Calculated properties

compound	symmetry	theory	incompressibility [GPa]
SmMgIn	P-62m	r2SCAN	56
tetragonal intermetallic Sc₃Pd₂Ni	P4/mmm, tetragonal	HSE06	116
orthorhombic intermetallic Cr₃Pt₅	Cmmm, orthorhombic	PET-OMat-S (machine-learned potential)	173
cubic manganese gold sulfide (Mn₄AuS₈)	F-43m, cubic	r2SCAN	66